DFT results

r²SCAN gives Ni₄Ge₃Si (space group P2₁/m, #11) (at 600 kelvin) a median free path of the heat carriers of 12 nm, a median group velocity of heat-carrying phonons of 3.0 km s⁻¹ and a median phonon scattering time for heat-carrying modes of 3.7 ps.
r²SCAN gives Ba₃GeO₅ (space group P4/ncc, #130) (at 300 kelvin) a median free path of the heat carriers of 7.0 nm, a median group velocity of heat-carrying phonons of 2.1 km s⁻¹ and a median phonon scattering time for heat-carrying modes of 3.2 ps.
r²SCAN gives Ca₃LaP₃ (space group P2₁3, #198) (at 600 kelvin) a median free path of the heat carriers of 9.0 nm, a median group velocity of heat-carrying phonons of 2.6 km s⁻¹ and a median phonon scattering time for heat-carrying modes of 2.8 ps.
r²SCAN gives trirutile ZnTa₂O₆ (at 300 kelvin) a median free path of the heat carriers of 11 nm, a median group velocity of heat-carrying phonons of 2.8 km s⁻¹ and a median phonon scattering time for heat-carrying modes of 4.0 ps.